Calculated properties

r2SCAN+U+rVV10 run on tetragonal CoMoO4Cl in P4/nmm, #129 finished: hole mass (in the ab plane) = 4.4 m_e
r2SCAN+U run on trigonal MgMnTeO6 in P-31c, #163 finished: hole mass (in the ab plane) = 5.6 m_e, hole mass (along c) = 2.2 m_e